pyrite-type RuSe$_2$ (at 300 kelvin) was studied in DFT (r2SCAN), where its median free path of the heat carriers equals 56 nm, its median group velocity v$_g$ of the heat carriers equals 2.9 km s⁻¹ and its median lifetime of heat-carrying phonons equals 19 ps.
InAsO$_4$·H$_2$O (space group No. 2) (at 300 kelvin) was studied in DFT (r2SCAN), where its median free path of the heat carriers equals 30 nm and its median group velocity v$_g$ of the heat carriers equals 2.7 km s⁻¹.
Mo2Te3Se (space group P3m1) (at 300 K) was studied in r2SCAN+rVV10, where its median free path of the heat carriers equals 100 nm, its median group velocity v$_g$ of the heat carriers equals 2.3 km s⁻¹ and its median lifetime of heat-carrying phonons equals 34 ps.
Within r2SCAN+U, Cu$_2$InCrO$_4$ (space group No. 164) (at 600 kelvin) is found to have a median free path of the heat carriers of 79 nm, a median group velocity v$_g$ of the heat carriers of 3.3 km s⁻¹ and a median lifetime of heat-carrying phonons of 20 ps.
Within DFT (r2SCAN), Cu$_2$Te$_2$O$_5$Br$_2$ (space group No. 81) (at 600 kelvin) is found to have a median free path of the heat carriers of 6.3 nm, a median group velocity v$_g$ of the heat carriers of 1.6 km s⁻¹ and a median lifetime of heat-carrying phonons of 3.9 ps.
Within DFT (r2SCAN), Ti2Pd3 (space group Cmcm) (at 600 K) is found to have a median free path of the heat carriers of 3.1 nm, a median group velocity v$_g$ of the heat carriers of 1.9 km s⁻¹ and a median lifetime of heat-carrying phonons of 1.7 ps.